PBE+D3(BJ) run on CuPt-ordered GaP0.5As0.5 finished: cell volume (hexagonal axes, 12 atoms) = 262.6 Å³
RPBE run on Sc3AlO6 in #146 finished: unit cell volume (hexagonal axes) = 338.0 Å³, number of atoms in the cell = 30
DFT-LDA run on Ta in #229 finished: unit cell volume (2 atoms) = 34.38 Å³
DFT (PBE) run on L12 NbRh3 finished: volume of the unit cell (Z = 1) = 58.92 Å³
HSE06 hybrid DFT run on HfZnP2 in P3m1 finished: conventional cell volume (Z = 1) = 78.76 Å³, volume per atom = 19.69 Å³
HSE06 hybrid DFT run on Ti9SnO20 in #12 finished: volume of the unit cell = 630.0 Å³, number of formula units Z = 2
HSE06 hybrid DFT run on Mg2Cu3S4Te in R3m finished: unit cell volume (hexagonal axes, 30 atoms) = 634.3 Å³, volume per atom = 21.14 Å³
GFN1-xTB (tight binding) run on HfSi3C4 in #156 finished: unit cell volume = 100.2 Å³, number of atoms in the cell = 8
r2SCAN meta-GGA run on ordered TiSn0.5Si1.5 in #20 finished: volume of the conventional unit cell = 378.2 Å³, number of atoms in the cell = 24, volume per atom = 15.76 Å³
MACE-MPA-0 (machine-learned potential) run on CaRh2Sn7 in I4/mmm finished: cell volume = 479.9 Å³, number of formula units Z = 2
MACE-MPA-0+D3(BJ) (machine-learned potential) run on ZrSSe in #186 finished: volume of the conventional unit cell (Z = 2) = 142.9 Å³
MACE-MPA-0 (machine-learned potential) run on Hf4AsC2S in #187 finished: unit cell volume = 123.0 Å³, number of formula units Z = 1, volume per atom = 15.37 Å³
HSE06 hybrid DFT run on BaHo2NiO5 in #71 finished: unit-cell volume (18 atoms) = 241.7 Å³
r2SCAN meta-GGA run on Mn5Si3N8 in #81 finished: unit-cell volume (Z = 1) = 171.2 Å³
r2SCAN meta-GGA run on Y4Ir3Au in #123 finished: volume of the conventional unit cell = 165.8 Å³, number of formula units Z = 1, volume per atom = 20.73 Å³
rev-vdW-DF2 run on Mo4SeTe7 in #156 finished: conventional cell volume = 296.7 Å³, number of formula units Z = 1